Computed values

Compound & Space group & Method & Result \\
\hline
Ge$_4$SeTe$_3$ & Cmmm, #65 & PET-MAD-S 1.6 (machine-learned potential) & unit-cell volume 409.7 Å³; number of formula units Z 2 \\
otavite (CdCO3) & R-3c & HSE06 & unit-cell volume (hexagonal axes, 30 atoms) 348.9 Å³ \\